When RbO3Br (R3m) (-0.5% biaxial strain in the (0001) plane) is calculated with WC, the calculated smallest direct gap is 3.573 eV.
We ran PBEsol on In$_{2}$AlN$_{3}$ (P3m1) (fixed Ga$_{2}$AlN$_{3}$ cell) and found that its calculated smallest direct gap is 0.738 eV.